Simulation summary

| Compound | Space group | Functional | Volume of the conventional unit cell (hexagonal axes) [Å³] | Number of formula units Z |
|---|---|---|---|---|
| InAlSb2 | R3m | GGA-PBEsol | 382.5 | 3 |